DFT results

Ni2TiAl (Fm-3m) was studied in r2SCAN, where its unit cell volume equals 199.8 Å³, its number of formula units Z equals 4 and its volume per atom equals 12.49 Å³. Al1 Pr2 Te1 (Cmcm) was studied in r2SCAN, where its conventional cell volume (Z = 4) equals 495.7 Å³ and its volume per atom equals 30.98 Å³. CrTcSbO6 (P-421m) was studied in r2SCAN+U, where its unit-cell volume equals 196.9 Å³ and its number of formula units Z equals 2. Within PBEsol, Hg2 Mg1 Te3 (I4/mmm) is found to have a cell volume (Z = 2) of 322.0 Å³ and a volume per atom of 26.83 Å³. Within r2SCAN, Ag2 Mg7 (C2/m) is found to have a volume of the conventional unit cell (18 atoms) of 359.1 Å³. Within PBE, Ga5AsSb4 (Imm2) is found to have a cell volume V (20 atoms) of 574.3 Å³. Within PET-MAD-S 1.6 (machine-learned potential), Au2CdSiSe4 (I-42m) is found to have a volume of the unit cell (16 atoms) of 402.1 Å³. Within r2SCAN, Al2 Ir1 Mn3 (Amm2) is found to have a volume of the conventional unit cell (12 atoms) of 168.0 Å³ and a volume per atom of 14.00 Å³. Within r2SCAN, Cd2Hg3ZnS6 (P3m1) is found to have a cell volume V (12 atoms) of 297.7 Å³. Cu2 Ni1 Sn1 (R3m) was studied in HSE06, where its conventional cell volume (hexagonal axes, Z = 6) equals 329.6 Å³. Co1 Ni1 (C2/m) was studied in PET-OMat-S (machine-learned potential), where its cell volume equals 86.35 Å³, its number of formula units Z equals 4 and its volume per atom equals 10.79 Å³. Within LDA, rock-salt ScN (Fm-3m) is found to have a unit cell volume of 86.52 Å³, a number of formula units Z of 4 and a volume per atom of 10.82 Å³. Within r2SCAN, Ca2 Hf2 O8 Zr1 (C2/m) is found to have a unit cell volume of 367.7 Å³ and a number of atoms in the cell of 26. Ga5Al2P2As5 (R3m) was studied in PBE, where its volume of the unit cell (hexagonal axes, 42 atoms) equals 959.3 Å³. Ca1 Ge2 O7 Zr1 (C2) was studied in r2SCAN, where its unit cell volume equals 295.5 Å³ and its number of formula units Z equals 2. Within r2SCAN, C2 Mo2 V1 (C2/m) is found to have a cell volume V of 666.6 Å³, a number of atoms in the cell of 60 and a volume per atom of 11.11 Å³. Within r2SCAN, TaW6Al (R-3m) is found to have a unit cell volume (hexagonal axes) of 383.4 Å³ and a number of formula units Z of 3. Br3 Pb1 Tl1 (Pm-3m) was studied in PBEsol, where its volume of the unit cell equals 195.2 Å³ and its number of formula units Z equals 1. B6 Ce1 Co1 Fe1 (Imm2) was studied in r2SCAN, where its volume of the unit cell (18 atoms) equals 162.2 Å³. Within r2SCAN, TlCdPCl6 (P312) is found to have a cell volume V (Z = 1) of 263.9 Å³. Ba2 Bi2 Ca1 (Cmc21) was studied in r2SCAN, where its cell volume (Z = 4) equals 886.4 Å³. Pt8 Ta1 (I4/mmm) was studied in PET-OMat-S (machine-learned potential), where its volume of the conventional unit cell (18 atoms) equals 282.9 Å³. Within PET-MAD-S 1.6 (machine-learned potential), Ta2ZrC3 (I4/mmm) is found to have a unit cell volume (12 atoms) of 140.6 Å³ and a volume per atom of 11.72 Å³. cubic BaFeO3 (Pm-3m) was studied in PBE, where its unit cell volume (Z = 1) equals 61.65 Å³ and its volume per atom equals 12.33 Å³. Within r2SCAN, Mg1 O8 Sn7 (R3m) is found to have a volume of the conventional unit cell (hexagonal axes) of 954.6 Å³, a number of atoms in the cell of 48 and a volume per atom of 19.89 Å³. Within r2SCAN, Bi1 Rh1 Sm1 (Pnma) is found to have a cell volume of 277.7 Å³ and a number of formula units Z of 4. Within r2SCAN, PuRh2 (Fd-3m) is found to have a cell volume (Z = 8) of 420.9 Å³. Within r2SCAN, La2PtO4 (I4/mmm) is found to have a unit cell volume (14 atoms) of 211.4 Å³. Hf1 N4 V1 Zr2 (Pmm2) was studied in PBEsol, where its cell volume (8 atoms) equals 87.97 Å³ and its volume per atom equals 11.00 Å³. Within r2SCAN+rVV10, Pt2ScInTe5 (P3m1) is found to have a unit cell volume of 243.7 Å³ and a number of formula units Z of 1. beta-CoAl was studied in LDA, where its unit cell volume (2 atoms) equals 21.67 Å³ and its volume per atom equals 10.84 Å³. Within AM05, delta′-NbN (P63/mmc) is found to have a unit-cell volume of 42.60 Å³, a number of formula units Z of 2 and a volume per atom of 10.65 Å³.